When Y3ScO6 (P21/m) is calculated with DFT-r2SCAN, the cell volume V is 283.2 Å³ and the number of formula units Z is 2. We ran DFT-HSE06 on hexagonal MoSi2 and found that its unit cell volume (Z = 3) is 118.5 Å³. We ran HSEsol on TiTa2Si2C5 (P3m1) and found that its volume of the conventional unit cell (Z = 1) is 121.1 Å³. When SrZrN2 (P4/nmm) is calculated with PET-OMat-S (machine-learned potential), the cell volume V (8 atoms) is 137.9 Å³. We ran DFT-r2SCAN on SrAu11Ga (C2/m) and found that its unit cell volume (Z = 2) is 498.4 Å³. We ran DFT-PBEsol on MgZn2S3 (P31m) and found that its cell volume (12 atoms) is 243.7 Å³. We ran DFT-PBE on AlIn3P2As2 (P1) and found that its cell volume (16 atoms) is 421.6 Å³. When BaSrScTaO6 (P4/nmm) is calculated with MACE-MPA-0 (machine-learned potential), the unit-cell volume is 280.5 Å³, the number of formula units Z is 2 and the volume per atom is 14.02 Å³. We ran DFT-HSE06 on HfOS (P4/nmm) and found that its unit cell volume (Z = 2) is 80.46 Å³. We ran r²SCAN+rVV10 on AgAu3O6 (P1) and found that its volume of the unit cell (10 atoms) is 128.2 Å³ and its volume per atom is 12.82 Å³. We ran DFT-r2SCAN on Zr2Ti4Au3N3 (C2/c) and found that its unit-cell volume (48 atoms) is 684.0 Å³. When rock-salt YAs is calculated with DFT-PBE, the volume of the unit cell is 197.7 Å³ and the number of atoms in the cell is 8.